Computed values

Compound & Symmetry & System & measured & Method & Remark & Surface energy per unit area [J m⁻²] \\
\hline
Cr2Na2O7(021) surface & P-1 & NSP calculation & - & DFT (r2SCAN) & - & 0.21 \\
AlMn3NbHf(21-30) surface & P6_3mc & - & - & DFT (r2SCAN) & - & 2.23 \\
BiSn2Sr(111) surface & Cmcm & - & - & r²SCAN+rVV10 & - & 0.55 \\
Zn6Cu2Mn(010) surface & C2/m & slab thickness = 7.6 Å & - & PET-OMat-S (machine-learned potential) & not the ground state & 1.13 \\
PdSe(001) surface & P4_2/m & terminated by a half layer of Pd, with 2 Se beneath & - & DFT (r2SCAN) & - & 0.90 \\
3C-SiC & F-43m & (100) surface & SiC (phase not stated): mean surface energy = 2.8 J/m² (ceramic) & DFT (r2SCAN) & may be polar & 3.57 \\
CuPdLa2Ge2(11-20) surface & P-6m2 & slab thickness = 8.6 Å & - & DFT (LDA) & doubtful: it includes the strain energy of another functional's geometry & 1.40 \\
In6Ba4O13(010) surface & Iba2 & InO-terminated, with O beneath & - & DFT (r2SCAN) & - & 1.11 \\
Hf5N4(100) surface & I4/m & slab thickness = 10.6 Å & - & r²SCAN+D3(BJ) & doubtful: it includes the strain energy of another functional's geometry & 2.64 \\
Ta2Co & I4/mcm & (332) surface, no spin & - & DFT (r2SCAN) & - & 2.92 \\
Ga3Ti2(100) surface & P4/m & slab thickness = 9.3 Å & - & r²SCAN+SOC & doubtful: it includes the strain energy of another functional's geometry & 1.66 \\
Pb2TlBr5(112) surface & I4/mcm & - & - & r²SCAN+rVV10 & - & 0.29 \\